crystal & symmetry & method & remark & result \\
\hline
TaN2H2 & R-3m & vdW-DF-cx & - & unit cell volume (hexagonal axes) 128.8 Å³; number of formula units Z 3 \\
Y2In3Ga3N8 & P3m1 & Hartree-Fock & - & conventional cell volume 236.4 Å³; number of formula units Z 1; volume per atom 14.77 Å³ \\
Y3O2 & P-3m1 & r2SCAN & - & unit-cell volume (20 atoms) 414.6 Å³ \\
Ru3NbTi2 & Cmmm & PET-OMAD-S (machine-learned potential) & - & unit-cell volume (Z = 4) 350.5 Å³ \\
Ga2Al5As4Bi3 & R3m & PBEsol & - & unit-cell volume (hexagonal axes) 1111 Å³; number of atoms in the cell 42 \\
Ru & Fm-3m & PBE & - & cell volume V (4 atoms) 55.93 Å³; volume per atom 13.98 Å³ \\
huntite-type GdFe3B4O12 & - & r²SCAN+U & - & cell volume V (hexagonal axes) 603.6 Å³; number of formula units Z 3 \\
AlZn2LiTe4 & I-42m & r2SCAN & - & volume of the unit cell (Z = 2) 466.7 Å³ \\
IrMn & Pmma & vdW-DF3-opt1 & not the ground state; doubtful & unit cell volume 49.25 Å³; number of atoms in the cell 4; volume per atom 12.31 Å³ \\
SiS3 & Cm & r²SCAN+rVV10 & - & cell volume V 764.5 Å³; number of formula units Z 8; volume per atom 23.89 Å³ \\
ordered Hf0.5Zr0.5AsS & Imm2 & PBEsol & - & volume of the conventional unit cell 221.3 Å³; number of atoms in the cell 12 \\
SnHgCu2SeTe3 & Cm & SG4 & - & conventional cell volume (16 atoms) 448.2 Å³ \\
NiCoSi4 & Fd-3m & r2SCAN & - & unit cell volume (96 atoms) 1214 Å³; volume per atom 12.65 Å³ \\
ordered CdS0.5Te0.5 & R-3m & PBE & - & cell volume (hexagonal axes) 291.5 Å³; number of atoms in the cell 12 \\
TiAl2O5 & Pnnm & MACE-MPA-0 (machine-learned potential) & - & cell volume V (32 atoms) 388.2 Å³ \\
Heusler SnMnNi2 & Fm-3m & r2SCAN & - & volume of the unit cell 218.4 Å³; number of formula units Z 4 \\